With DFT (r2SCAN), we obtain for CaCu5-type YNi5 (remark: not an altermagnet) a spin polarisation of a current along its best direction of 0.00 %, a largest altermagnetic splitting of 0.00 eV and a mean altermagnetic splitting of 0.000 eV. Calculations on YThCo2 (I41md) with DFT (r2SCAN) yield a spin polarisation of a current along its best direction of 2 %, a largest altermagnetic splitting of 0.49 eV, a mean altermagnetic splitting of 0.085 eV and a lead of the best altermagnetic order over the best other of 14.0 meV per magnetic atom.